DFT results

r²SCAN+rVV10 run on Bi3SbTe2Se4 [R3m] finished: conventional cell volume (hexagonal axes) = 912.3 Å³, number of atoms in the cell = 30
rev-vdW-DF2 run on SnPtSSe3 [C2/m, No. 12] finished: unit cell volume (Z = 4) = 547.1 Å³, volume per atom = 22.80 Å³
r2SCAN run on Ag3Bi3ZrS8 [R-3m, No. 166] finished: unit-cell volume (hexagonal axes, 45 atoms) = 1044 Å³
PBE run on Cr3Re3C [Fd-3m, No. 227] finished: unit cell volume = 1360 Å³, number of formula units Z = 16
BEEF-vdW run on Al4ZrTiO10 [Amm2, No. 38] finished: volume of the conventional unit cell = 352.6 Å³, number of formula units Z = 2
PET-OMat-S (machine-learned potential) run on Mn2VPO7 [Cm, No. 8] finished: conventional cell volume = 276.1 Å³, number of formula units Z = 2
r2SCAN run on SrAgGe3 [Fmm2, No. 42] finished: cell volume V (20 atoms) = 438.8 Å³
PBEsol run on MnFeNi10 [C2/m, No. 12] finished: volume of the conventional unit cell (Z = 2) = 254.2 Å³
PBEsol run on Ga2In2Te5Se [P1] finished: conventional cell volume = 316.4 Å³, number of formula units Z = 1, volume per atom = 31.64 Å³
optB86b-vdW run on W2Ni [I4/mcm, No. 140] finished: conventional cell volume (Z = 4) = 168.1 Å³
LDA run on Zr4CBi4 [I4/mmm] finished: cell volume V (18 atoms) = 554.0 Å³
PET-OMat-S (machine-learned potential) run on Mn2AuCuN [P4/mmm, No. 123] finished: cell volume (Z = 1) = 61.86 Å³